First-principles data

(N2)(AsF5) in P1 was studied in HSE06, where its theoretical energy gap equals 7.93 eV.

GdIn3 in Pm-3m was studied in r2SCAN, where its avg. Bader charge (Gd) equals 1.28 e and its avg. Bader charge (In) equals -0.43 e.

Within r2SCAN, Y3SiN in Cmcm is found to have an avg. Bader charge (Y) of 1.46 e, an avg. Bader charge (Si) of -2.27 e and an avg. Bader charge (N) of -2.04 e.

An As-on-Se substitution (As_Se) in aluminum selenide (Al2Se3) in Cc (Wyck. 4a, frac. coords. 0.16 0.08 0.38) was studied in r²SCAN+rVV10 with HSE06 band edges, where its emission bandwidth at 300 K for electron capture by a center of charge 0 equals 0.44 eV.